When Sn₂Cd₂SeTe₃ (I4/mmm, No. 139) is calculated with PBEsol, the unit cell volume is 444.7 Å³ and the number of formula units Z is 2. When Pb₂Mg₂STe₂Se (Amm2, No. 38) is calculated with HSE06, the unit cell volume is 469.5 Å³ and the number of formula units Z is 2. We ran PBE on FeCo₂Ga₂ (Pmma, No. 51) and found that its unit cell volume is 132.0 Å³ and its number of atoms in the cell is 10. When TiRuAl₂ (F4̄3m, No. 216) is calculated with r2SCAN+SOC, the unit cell volume is 228.9 Å³ and the number of atoms in the cell is 16. When MgSiSb₂ (I4̄2d, No. 122) is calculated with PET-OMAD-S (machine-learned potential), the unit cell volume (16 atoms) is 476.9 Å³. We ran SCAN+rVV10 on Lu₂TeS (P6₃/mmc, No. 194) and found that its unit cell volume is 178.8 Å³ and its number of formula units Z is 2. We ran MS-PBEl on Mo₂TiSi₃ (Amm2, No. 38) and found that its unit cell volume (12 atoms) is 171.0 Å³. When Li₆FeH₈ (Fm3̄m, No. 225) is calculated with r2SCAN, the unit cell volume (60 atoms) is 474.0 Å³.